* orthorhombic Ag2CdSiSeS3 (space group Pmn21, no. 31), element: Cd: r2SCAN-L mean nuclear magnetic shielding of cadmium-113 3346 ppm, range of ¹¹³Cd NMR shieldings across sites 0 ppm